Sc6CrGa2 [P-62m] by r2SCAN meta-GGA -> net magnetization 0.070 T, degree of spin polarisation at the Fermi energy -59 %
Zr2N2S [P63/mmc] by r²SCANh -> formation energy per atom -2.02 eV atom⁻¹
Ba2N2Se [C2/c] by HSE06 hybrid DFT -> max abs(m) in N atomic spheres 0.26 Bohr magnetons
SrAuAs [P-6m2] by r²SCAN+rVV10 -> G 36.9 GPa, Young's modulus 93.4 GPa, Poisson coefficient 0.26, density 8.16 g cm⁻³, inverse volume compressibility 61.8 GPa, universal anisotropy 0.43
HfZrSnTe6 [P3m1], (11-20)-plane biaxial strain: +0.8% by rev-vdW-DF2 -> volume per atom 31.2 A^3/atom
Sc2Pd2Zn3 [C2/m] by r2SCAN meta-GGA -> electric field gradient Vzz at Sc -1.94 ×10²¹ V/m², quadrupole asymmetry parameter for scandium 0.13, absolute value of the nuclear quadrupole coupling constant of scandium 10.3 MHz, highest NQR transition frequency for Sc 2.20 MHz, electric field gradient Vzz at Pd 10.1 ×10²¹ V/m², quadrupole asymmetry parameter for palladium 0.09
hexagonal YCu5(10-10) on cubic HoS(100) by r²SCAN+rVV10 -> ideal work of separation 1.77 J m⁻², shortest film–substrate distance 2.35 Å, work function difference (film minus the substrate) 1.93 eV
defect chalcopyrite ZnGa2Se4 [I-4] by TASK -> computed Eg 2.85 eV; vs experimental value: band gap 2.2 eV (defect chalcopyrite, 298 K, approximate)
Cd2STe(11-20) slab [R3m], d_slab = 8.7 Å by DFT-LDA (remark: doubtful: it includes the strain energy of another functional's geometry) -> surface energy per unit area 0.33 J m⁻²
TlAgB2Cl8 [R-3] by r²SCAN+rVV10 -> distance to the convex hull 4 meV/atom, cohesive energy 3.49 eV atom⁻¹, density 3.82 g cm⁻³, spin-orbit-corrected formation energy per atom -1.092 eV atom⁻¹
PtCo2Cu3 [P-6m2] by rSCAN -> density of electronic states g(E) within roughly 0.2 eV on either side of the Fermi level 0.448 states/eV per atom, degree of spin polarisation around EF -33.30 %, maximum local spin moment 1.947 Bohr magnetons
AgPO3(10-1) slab [P2_1/c], outermost layer O, subsurface Ag, PO2, O and P by r2SCAN meta-GGA -> perpendicular relaxation of the outermost oxygen atoms away from the slab's central plane 0.00 Å
MoFe5Pt6 [Immm] by r2SCAN meta-GGA -> computed band-gap energy (incl. SOC) 0.00 eV
Ta4CoB [P4/mcc] by r2SCAN meta-GGA (remark: metallic, and in good metals electrons carry most of the heat) -> Pugh's ratio B/G 1.88, longitudinal speed of sound 5.27 km/s, transverse sound velocity 2.94 km/s, mean sound velocity vm 3.27 km/s, characteristic Debye temperature Θ 400 K, minimal lattice thermal conductivity (k_min) 1.0 W/(m·K)
NiRh2S4 [I41/amd], Co substituting for Ni, 1 in 4 by MS-PBEl -> density of electronic states g(E) within roughly 0.4 eV on either side of the Fermi level 0.556 states/eV per atom
Au3SbS3 [R3c], holes by r²SCAN + spin-orbit coupling -> absolute Seebeck coefficient S(T = 900 K) at doping level N = 1e+18 cm⁻³ 693 uV/K, absolute Seebeck coefficient S(T = 900 K) at doping level N = 1e+19 cm⁻³ 499 uV/K, absolute Seebeck coefficient S(T = 900 K) at doping level N = 1e+20 cm⁻³ 308 uV/K, absolute Seebeck coefficient S(T = 900 K) at doping level N = 1e+21 cm⁻³ 150 uV/K